Simulation summary

| formula | space group | functional | result |
|---|---|---|---|
| Li4CaHgSn2 | R-3m | DFT (PBE) | volume of the unit cell (hexagonal axes) 504.3 Å³; number of atoms in the cell 24 |
| Sc4In2YN7 | R3m | PET-MAD-S 1.6+D3(BJ) (machine-learned potential) | volume of the unit cell (hexagonal axes, 42 atoms) 502.1 Å³ |